Computed values

Formula & Space group & Functional & Remark & Result \\
\hline
TlCaO2Cl & P21/m & r2SCAN shifted to the HSE06 gap & - & long-wavelength refractive index 1.86; electronic dielectric constant 3.47; index of refraction at 589 nm 1.92; long-wavelength birefringence 0.199; Δn(589 nm) 0.221; ν$_d$ 19 \\
non-crystalline Si$_{27.9}$La$_{8.5}$Al$_4$O$_{29.8}$N$_{29.8}$ & - & r2SCAN+rVV10 & a learned potential made the glass & specific heat capacity in the harmonic approximation at 100 K 0.182 kJ/(kg K); specific heat capacity in the harmonic approximation at 150 K 0.288 kJ/(kg K); specific heat capacity in the harmonic approximation at 200 K 0.380 kJ/(kg K); specific heat capacity in the harmonic approximation at 250 K 0.458 kJ/(kg K); specific heat capacity in the harmonic approximation at 300 K 0.522 kJ/(kg K); specific heat capacity in the harmonic approximation at 400 K 0.616 kJ/(kg K) \\